Computed values

- B2 FeRh (Pm-3m): r2SCAN total spin moment per formula unit 4.40 μB
- ScWN3 (scandium tungsten nitride) (No. 161): r2SCAN total spin moment per formula unit 0.00 μB
- Al16O48Sb15Tl (No. 146): optB86b-vdW net magnetic moment 0.00 μB/formula unit
- Ca23O32TaTlZr3 (No. 42): r²SCAN0 magnetic moment 0.00 μB/formula unit